Computed values

BaPdAl$_{2}$O$_{5}$ [#63]
functional: PET-MAD, harmonic, on a structure that the potential relaxed and DFT didn't
upper-to-lower edge frequency ratio of the lowest phonon band gap (machine-learning potential, 1 if no gap): 1.15
zero-point energy from a machine-learned potential: 73.2 meV atom⁻¹
vibrational entropy at 298 K from a machine-learning potential: 171.9 J/(mol K)

Sr$_{4}$SiSe$_{2}$ [#122]
functional: PET-MAD, harmonic, on a structure that the potential relaxed and DFT didn't
upper-to-lower edge frequency ratio of the lowest phonon band gap (machine-learning potential, 1 if no gap): 1.07
zero-point energy from a machine-learned potential: 22.0 meV atom⁻¹
vibrational entropy at 298 K from a machine-learning potential: 294.0 J/(mol K)

Sm3Rh3Al [Cmcm]
functional: a learned potential, harmonic, on a structure that the potential relaxed and DFT didn't
upper-to-lower edge frequency ratio of the lowest phonon band gap (machine-learning potential, 1 if no gap): 1.11
zero-point energy from a machine-learned potential: 23.5 meV atom⁻¹
vibrational entropy at 298 K from a machine-learning potential: 287.7 J/(mol K)

TiGa2Sn2 [Pn-3m]
functional: PET-MAD, harmonic, on a structure that the potential relaxed and DFT didn't
upper-to-lower edge frequency ratio of the lowest phonon band gap (machine-learning potential, 1 if no gap): 1.6
zero-point energy from a machine-learned potential: 28.4 meV atom⁻¹
vibrational entropy at 298 K from a machine-learning potential: 184.0 J/(mol K)

anhydrous calcium sulfate (CaSO$_{4}$) [#31]
functional: a learned potential, harmonic, on a structure that the potential relaxed and DFT didn't
upper-to-lower edge frequency ratio of the lowest phonon band gap (machine-learning potential, 1 if no gap): 1.14
zero-point energy from a machine-learned potential: 92.1 meV atom⁻¹
vibrational entropy at 298 K from a machine-learning potential: 113.4 J/(mol K)
experimental value: CaSO4 (anhydrite (insoluble), Cmcm): standard entropy = 25.5 cal/(mol K) (298 K)

ZnScO [#147]
functional: PET-OMat, harmonic, on a structure that the potential relaxed and DFT didn't
upper-to-lower edge frequency ratio of the lowest phonon band gap (machine-learning potential, 1 if no gap): 1
zero-point energy from a machine-learned potential: 47.0 meV atom⁻¹
vibrational entropy at 298 K from a machine-learning potential: 80.7 J/(mol K)

Sr$_{5}$Mg$_{8}$Hg$_{4}$PbAs$_{12}$ [#12], element: Pb
functional: a learned potential, harmonic, on a structure that the potential relaxed and DFT didn't
upper-to-lower edge frequency ratio of the lowest phonon band gap (machine-learning potential, 1 if no gap): 1.18
zero-point energy from a machine-learned potential: 27.9 meV atom⁻¹
vibrational entropy at 298 K from a machine-learning potential: 1134 J/(mol K)
average vibrational frequency of Pb from a machine-learning potential: 46 cm-1
one-dimensional root-mean-square displacement of lead at 298 K (MLIP): 0.163 Å

Nb$_{2}$Cu$_{2}$B [#12]
functional: PET-MAD, harmonic, on a structure that the potential relaxed and DFT didn't
upper-to-lower edge frequency ratio of the lowest phonon band gap (machine-learning potential, 1 if no gap): 1.52
zero-point energy from a machine-learned potential: 46.2 meV atom⁻¹
vibrational entropy at 298 K from a machine-learning potential: 131.0 J/(mol K)

FeTa$_{4}$O$_{11}$ [#20], element: Fe
functional: a learned potential, harmonic, on a structure that the potential relaxed and DFT didn't
upper-to-lower edge frequency ratio of the lowest phonon band gap (machine-learning potential, 1 if no gap): 1.03
zero-point energy from a machine-learned potential: 70.2 meV atom⁻¹
vibrational entropy at 298 K from a machine-learning potential: 317 J/(mol K)
average vibrational frequency of Fe from a machine-learning potential: 162 cm-1

CoSbO$_{2}$(PO$_{4}$) [#2]
functional: PET-OMat, harmonic, on a structure that the potential relaxed and DFT didn't
upper-to-lower edge frequency ratio of the lowest phonon band gap (machine-learning potential, 1 if no gap): 1.14
zero-point energy from a machine-learned potential: 79.3 meV atom⁻¹
vibrational entropy at 298 K from a machine-learning potential: 161.1 J/(mol K)

KMgAsO$_{4}$ [#173]
functional: a learned potential, harmonic, on a structure that the potential relaxed and DFT didn't
upper-to-lower edge frequency ratio of the lowest phonon band gap (machine-learning potential, 1 if no gap): 1.05
zero-point energy from a machine-learned potential: 71.0 meV atom⁻¹
vibrational entropy at 298 K from a machine-learning potential: 158.2 J/(mol K)

Mg7Zn4SnO12 [P3m1]
functional: a learned potential, harmonic, on a structure that the potential relaxed and DFT didn't
upper-to-lower edge frequency ratio of the lowest phonon band gap (machine-learning potential, 1 if no gap): 1
zero-point energy from a machine-learned potential: 59.4 meV atom⁻¹
vibrational entropy at 298 K from a machine-learning potential: 466 J/(mol K)

BaCr$_{2}$RuO$_{6}$ [#63]
functional: PET-OMat, harmonic, on a structure that the potential relaxed and DFT didn't
upper-to-lower edge frequency ratio of the lowest phonon band gap (machine-learning potential, 1 if no gap): 1.11
zero-point energy from a machine-learned potential: 63.8 meV atom⁻¹
vibrational entropy at 298 K from a machine-learning potential: 194 J/(mol K)

MoON [#109]
functional: a learned potential, harmonic, on a structure that the potential relaxed and DFT didn't
upper-to-lower edge frequency ratio of the lowest phonon band gap (machine-learning potential, 1 if no gap): 1.31
zero-point energy from a machine-learned potential: 73.3 meV atom⁻¹
vibrational entropy at 298 K from a machine-learning potential: 52.8 J/(mol K)

ordered Mg$_{0.75}$Zn$_{0.25}$O [#8]
functional: a learned potential, harmonic, on a structure that the potential relaxed and DFT didn't
upper-to-lower edge frequency ratio of the lowest phonon band gap (machine-learning potential, 1 if no gap): 1
zero-point energy from a machine-learned potential: 73.1 meV atom⁻¹
vibrational entropy at 298 K from a machine-learning potential: 32.0 J/(mol K)

LaBiRuO5 [P21/c]
functional: PET-OMat, harmonic, on a structure that the potential relaxed and DFT didn't
upper-to-lower edge frequency ratio of the lowest phonon band gap (machine-learning potential, 1 if no gap): 1.03
zero-point energy from a machine-learned potential: 51.9 meV atom⁻¹
vibrational entropy at 298 K from a machine-learning potential: 198.4 J/(mol K)

HoTi$_{3}$Sn [#51]
functional: PET-OMat, harmonic, on a structure that the potential relaxed and DFT didn't
upper-to-lower edge frequency ratio of the lowest phonon band gap (machine-learning potential, 1 if no gap): 1
zero-point energy from a machine-learned potential: 28.3 meV atom⁻¹
vibrational entropy at 298 K from a machine-learning potential: 177.5 J/(mol K)

BaMg3Hg2 [C2/m]
functional: a learned potential, harmonic, on a structure that the potential relaxed and DFT didn't
upper-to-lower edge frequency ratio of the lowest phonon band gap (machine-learning potential, 1 if no gap): 1
zero-point energy from a machine-learned potential: 22.4 meV atom⁻¹
vibrational entropy at 298 K from a machine-learning potential: 261.6 J/(mol K)

NiInGe [P4/nmm]
functional: PET-MAD, harmonic, on a structure that the potential relaxed and DFT didn't
upper-to-lower edge frequency ratio of the lowest phonon band gap (machine-learning potential, 1 if no gap): 1
zero-point energy from a machine-learned potential: 27.5 meV atom⁻¹
vibrational entropy at 298 K from a machine-learning potential: 107.4 J/(mol K)

Ba$_{3}$BiBr$_{2}$ [#71]
functional: a learned potential, harmonic, on a structure that the potential relaxed and DFT didn't
upper-to-lower edge frequency ratio of the lowest phonon band gap (machine-learning potential, 1 if no gap): 1
zero-point energy from a machine-learned potential: 14.7 meV atom⁻¹
vibrational entropy at 298 K from a machine-learning potential: 306.0 J/(mol K)

GeWO$_{5}$ [#2]
functional: PET-MAD, harmonic, on a structure that the potential relaxed and DFT didn't
upper-to-lower edge frequency ratio of the lowest phonon band gap (machine-learning potential, 1 if no gap): 1
zero-point energy from a machine-learned potential: 76.7 meV atom⁻¹
vibrational entropy at 298 K from a machine-learning potential: 119.7 J/(mol K)

Bi7FeSb24Se48 [Cm], element: Fe
functional: a learned potential, harmonic, on a structure that the potential relaxed and DFT didn't
upper-to-lower edge frequency ratio of the lowest phonon band gap (machine-learning potential, 1 if no gap): 1.13
zero-point energy from a machine-learned potential: 20.8 meV atom⁻¹
vibrational entropy at 298 K from a machine-learning potential: 3560 J/(mol K)
average vibrational frequency of Fe from a machine-learning potential: 163 cm-1

B4CN2 [Imma]
functional: a learned potential, harmonic, on a structure that the potential relaxed and DFT didn't
upper-to-lower edge frequency ratio of the lowest phonon band gap (machine-learning potential, 1 if no gap): 1
zero-point energy from a machine-learned potential: 145.7 meV atom⁻¹
vibrational entropy at 298 K from a machine-learning potential: 31.5 J/(mol K)

orthorhombic lithium gallium diselenide (LiGaSe2)
functional: a learned potential, harmonic, on a structure that the potential relaxed and DFT didn't
upper-to-lower edge frequency ratio of the lowest phonon band gap (machine-learning potential, 1 if no gap): 1.22
zero-point energy from a machine-learned potential: 38.1 meV atom⁻¹
vibrational entropy at 298 K from a machine-learning potential: 126.4 J/(mol K)